Computed values

crystal & space group & system & method & remark & result \\
\hline
rhombohedral InGa₂B₂Sb₅ & R3m & - & DFT (PBEsol) & - & lowest q = 0 optical phonon frequency ν_opt (minus sign if imaginary) 29.45 cm-1 \\
rhombohedral CdHfAs₂ & R3̄m & using the MgHfAs₂ cell parameters & SevenNet-l3i5 (machine-learned potential) & - & lowest q = 0 optical phonon frequency ν_opt (minus sign if imaginary) 67.76 cm-1 \\
MoNi & Pmma & +4.5% shear strain between [001] and [100] & DFT (r2SCAN) & - & lowest q = 0 optical phonon frequency ν_opt (minus sign if imaginary) 60.32 cm-1 \\
tetragonal CuAgB₂S₄ & I4̄ & ε_biax = +2.4% in the (100) plane, all other strains zero & hybrid DFT (HSE06) & - & lowest q = 0 optical phonon frequency ν_opt (minus sign if imaginary) 64.19 cm-1 \\
triclinic K₂TlBiI₄Br₂ & P1 & - & DFT (PBEsol) & - & lowest q = 0 optical phonon frequency ν_opt (minus sign if imaginary) 25.71 cm-1; relative permittivity εr (electronic contribution, averaged over directions) 4.802; direction-averaged n(0) 2.191 \\
tetragonal SrMo₂Si₂C & P4/mmm & [100]–[001] shear strain: +2.4% & PET-OMAD-S (machine-learned potential) & - & lowest q = 0 optical phonon frequency ν_opt (minus sign if imaginary) 141.4 cm-1 \\
orthorhombic Nb₈Tl & Fmmm & - & DFT (r2SCAN) & - & lowest q = 0 optical phonon frequency ν_opt (minus sign if imaginary) 70.03 cm-1 \\
rhombohedral Na₂SrPbCl₆ & R3 & [112̄0]–[11̄00] shear strain: +1.12% & DFT (PBEsol) & - & lowest q = 0 optical phonon frequency ν_opt (minus sign if imaginary) 60.27 cm-1; relative permittivity εr (electronic contribution, averaged over directions) 3.062; direction-averaged n(0) 1.750 \\
tetragonal BaPt₂Cd₂ & I4/mmm & at 3 GPa & DFT (PBEsol) & - & lowest q = 0 optical phonon frequency ν_opt (minus sign if imaginary) 69.62 cm-1 \\
monoclinic CsHF & C2/m & +0.75% uniaxial deformation along [100] & DFT (PBEsol) & - & lowest q = 0 optical phonon frequency ν_opt (minus sign if imaginary) 35.59 cm-1; relative permittivity εr (electronic contribution, averaged over directions) 2.187; direction-averaged n(0) 1.479 \\
trigonal PbCdSnS₃ & P3m1 & - & vdW-DF3-opt1 & - & lowest q = 0 optical phonon frequency ν_opt (minus sign if imaginary) 54.91 cm-1 \\
tetragonal Zn₄Cu & I4/mmm & - & DFT (r2SCAN) & - & lowest q = 0 optical phonon frequency ν_opt (minus sign if imaginary) 75.10 cm-1 \\
Ca3N2 & R-3c & - & DFT (r2SCAN) & - & lowest q = 0 optical phonon frequency ν_opt (minus sign if imaginary) 148.4 cm-1; mean κ_lat (T = 300 K) 7.418 W m-1 K-1; in-plane (⊥ c) lattice thermal conductivity at room temperature 7.029 W m-1 K-1; κL,c(300 K) 8.197 W m-1 K-1; mean phonon thermal conductivity κph at room temperature, excluding phonon-isotope scattering 7.498 W m-1 K-1 \\
orthorhombic Sr₄SiGeO₈ & F222 & [100]–[001] shear strain: +2.25% & rigid-ion Morse (force field) & - & lowest q = 0 optical phonon frequency ν_opt (minus sign if imaginary) 50.66 cm-1 \\
MgZn4SeTe4 & R3m & at 4 GPa & DFT (r2SCAN) & - & lowest q = 0 optical phonon frequency ν_opt (minus sign if imaginary) 24.41 cm-1; relative permittivity εr (electronic contribution, averaged over directions) 6.969; direction-averaged n(0) 2.640 \\
monoclinic Ca₃Ta₂O₈ & C2/m & - & r²SCAN+D3(BJ)-ATM & - & lowest q = 0 optical phonon frequency ν_opt (minus sign if imaginary) 50.49 cm-1; relative permittivity εr (electronic contribution, averaged over directions) 3.376; direction-averaged n(0) 1.837 \\
orthorhombic Ga₂NSb & Pmc2₁ & +2.4% axial strain along [100] at fixed cross-section & PET-OMat-S (machine-learned potential) & - & lowest q = 0 optical phonon frequency ν_opt (minus sign if imaginary) 52.71 cm-1 \\
monoclinic SnBrI₃ & P2₁ & at 1 GPa & HSE06+D3(BJ) & - & lowest q = 0 optical phonon frequency ν_opt (minus sign if imaginary) 13.93 cm-1 \\
Ba2RhTaO6 & Fm-3m & - & DFT-LDA & - & lowest q = 0 optical phonon frequency ν_opt (minus sign if imaginary) 128.6 cm-1; Δn (ne − no) 0.000 \\
Na3In3SeS5 & P31m & - & PET-OMAD-S (machine-learned potential) & - & lowest q = 0 optical phonon frequency ν_opt (minus sign if imaginary) 78.74 cm-1 \\
tetragonal TaFePtPd & I4̄m2 & -1% equibiaxial strain in (001) & DFT (r2SCAN) & - & lowest q = 0 optical phonon frequency ν_opt (minus sign if imaginary) 123.3 cm-1 \\
monoclinic CaCu₂Sn₂ & C2/m & -0.5% uniaxial deformation along [001] & hybrid DFT (HSE06) & - & lowest q = 0 optical phonon frequency ν_opt (minus sign if imaginary) 96.91 cm-1 \\
ZrSn3S8 & R-3m & - & HSE06+D3(BJ) & - & lowest q = 0 optical phonon frequency ν_opt (minus sign if imaginary) 19.23 cm-1 \\
rhombohedral CdZn₄S₄Se & R3m & - & PET-OMAD-S (machine-learned potential) & - & lowest q = 0 optical phonon frequency ν_opt (minus sign if imaginary) 35.09 cm-1; mean κ_lat (T = 300 K) 5.487 W m-1 K-1; in-plane (⊥ c) lattice thermal conductivity at room temperature 6.509 W m-1 K-1; κL,c(300 K) 3.442 W m-1 K-1; mean phonon thermal conductivity κph at room temperature, excluding phonon-isotope scattering 5.705 W m-1 K-1 \\
tetragonal Cu₂GeS₄ & I4̄2m & - & DFT (PBEsol) & - & lowest q = 0 optical phonon frequency ν_opt (minus sign if imaginary) 99.85 cm-1 \\
cubic FeTaF₆ & Fm3̄m & -1% uniaxial deformation along [001] & DFT (r2SCAN) & doubtful: the run may have ended in a false, metastable or unconverged electronic or spin state & lowest q = 0 optical phonon frequency ν_opt (minus sign if imaginary) -905.5 cm-1 \\
rhombohedral Pb₃Sc₄O₉ & R3̄ & - & DFT (r2SCAN) & - & lowest q = 0 optical phonon frequency ν_opt (minus sign if imaginary) -128.7 cm-1 \\
ramsdellite TiO2 & Pnma & at 5 GPa & GFN1-xTB (tight binding) & - & lowest q = 0 optical phonon frequency ν_opt (minus sign if imaginary) 86.33 cm-1 \\
KZn4Sb3 & P4/mmm & - & hybrid DFT (HSE06) & - & lowest q = 0 optical phonon frequency ν_opt (minus sign if imaginary) -60.51 cm-1 \\
trigonal ScGaAl₂N₄ & P3m1 & - & MACE-MPA-0 (machine-learned potential) & - & lowest q = 0 optical phonon frequency ν_opt (minus sign if imaginary) 96.39 cm-1 \\
V5Mo2 & I4/mmm & at 5 GPa & PET-OMAD-S (machine-learned potential) & - & lowest q = 0 optical phonon frequency ν_opt (minus sign if imaginary) 55.08 cm-1 \\
rhombohedral Y₂In₂AlN₅ & R3̄m & - & DFT (PBEsol) & - & lowest q = 0 optical phonon frequency ν_opt (minus sign if imaginary) 76.56 cm-1; relative permittivity εr (electronic contribution, averaged over directions) 8.927; direction-averaged n(0) 2.988 \\